Computed values

Crystal & Space group & Method & Result \\
\hline
HfZrTiN3 (hafnium zirconium titanium nitride) & Imm2, no. 44 & SevenNet-0 (machine-learned potential) & unit cell volume (Z = 2) 135.6 Å³ \\
Cs2AgNiCl6 & I4/mmm & r²SCAN+U+rVV10 & unit cell volume 511.2 Å³; number of atoms in the cell 20 \\
AmI3 (americium iodide) & P6_3/m, no. 176 & DFT-r2SCAN & unit cell volume 317.2 Å³; number of atoms in the cell 8; volume per atom 39.65 Å³ \\
Cd4HgSeTe4 & I-4, no. 82 & MACE-MPA-0 (machine-learned potential) & unit cell volume 706.6 Å³; number of formula units Z 2 \\
Hf3Ni2SiGe3 & Cm, no. 8 & DFT-PBEsol & unit cell volume (18 atoms) 278.0 Å³ \\
tetragonal KHF2 & - & DFT (LDA) & unit cell volume 194.2 Å³; number of formula units Z 4 \\
TaTi2CoSi4 (tantalum titanium cobalt silicide) & Pmmm, no. 47 & DFT-PBE & unit cell volume 113.7 Å³; number of formula units Z 1 \\
ZnAlGaSe4 & I-4 & SevenNet-0 (machine-learned potential) & unit cell volume 350.3 Å³; number of formula units Z 2 \\
Sn2PbGe2STe4 & P1, no. 1 & DFT-r2SCAN & unit cell volume (Z = 1) 309.9 Å³; volume per atom 30.99 Å³ \\
Co2AlSi3 & Pn-3m & DFT-r2SCAN & unit cell volume 155.9 Å³; number of atoms in the cell 12 \\
Bi2Zr5S13 & R-3m & r²SCAN+rVV10 & unit cell volume (hexagonal axes) 1421 Å³; number of atoms in the cell 60 \\
HfZr2Ti3Nb3Pd3 & Cmm2, no. 35 & DFT-HSE06 & unit cell volume 426.7 Å³; number of atoms in the cell 24; volume per atom 17.78 Å³ \\
Hf6W3PdAu2 intermetallic & Cmmm, no. 65 & DFT-PBEsol & unit cell volume 436.5 Å³; number of formula units Z 2 \\
Pd2GeSi & P21 & DFT-PBEsol & unit cell volume 119.1 Å³; number of formula units Z 2 \\
InBPAs & Pmm2, no. 25 & DFT-r2SCAN & unit cell volume (4 atoms) 76.19 Å³; volume per atom 19.05 Å³ \\
BiMg2GaO6 (bismuth magnesium gallium oxide) & R3, no. 146 & DFT-r2SCAN & unit cell volume (hexagonal axes, 30 atoms) 328.2 Å³ \\
Ti4PdPt3Si4 & P-43m & DFT-PBEsol & unit cell volume 199.0 Å³; number of atoms in the cell 12 \\
Rb2SnTa2O7 & Fmm2 & DFT-r2SCAN & unit cell volume (48 atoms) 733.9 Å³ \\
Cu4SnPbTe6 & Cm & DFT-PBEsol & unit cell volume 682.3 Å³; number of atoms in the cell 24 \\
K2Na2OI2 & I4/mmm, no. 139 & DFT-r2SCAN & unit cell volume 432.5 Å³; number of atoms in the cell 14 \\
BaZn2Sn2 intermetallic & I4/mmm, no. 139 & DFT-r2SCAN & unit cell volume (10 atoms) 259.9 Å³; volume per atom 25.99 Å³ \\
PtAg3 intermetallic & Pm-3m, no. 221 & PET-MAD-S 1.6 (machine-learned potential) & unit cell volume (4 atoms) 66.81 Å³; volume per atom 16.70 Å³ \\
BeHgC2N4 & C222, no. 21 & DFT-r2SCAN & unit cell volume (16 atoms) 209.7 Å³ \\
TiVInC (titanium vanadium indium carbide) & P6_3mc, no. 186 & PET-OMat-S (machine-learned potential) & unit cell volume (Z = 2) 114.3 Å³; volume per atom 14.29 Å³ \\
Li4FeW2SbO12 & P1, no. 1 & r²SCAN+U & unit cell volume (20 atoms) 201.6 Å³ \\
ZnCdSc4O8 (zinc cadmium scandium oxide) & F-43m, no. 216 & MACE-MPA-0 (machine-learned potential) & unit cell volume 715.2 Å³; number of formula units Z 4; volume per atom 12.77 Å³ \\
Ca2CuO3 (calcium copper oxide) & Immm, no. 71 & DFT-PBE & unit cell volume (Z = 2) 153.4 Å³; volume per atom 12.78 Å³ \\
CaZnMn3Si5O15 & P-1, no. 2 & r²SCAN+U & unit cell volume 584.0 Å³; number of atoms in the cell 50 \\
KAgZn3S4 (potassium silver zinc sulfide) & Cm, no. 8 & DFT (LDA) & unit cell volume 365.6 Å³; number of formula units Z 2 \\
Zr3TiC2Ge2 & P3m1, no. 156 & DFT-r2SCAN & unit cell volume 126.1 Å³; number of formula units Z 1; volume per atom 15.76 Å³ \\
Ta2VSi2Ge & Cmmm & PET-MAD-S 1.6 (machine-learned potential) & unit cell volume (Z = 2) 182.7 Å³ \\
HfZrB2 (hafnium zirconium boride) & P4/mmm, no. 123 & DFT (LDA) & unit cell volume 54.94 Å³; number of atoms in the cell 4 \\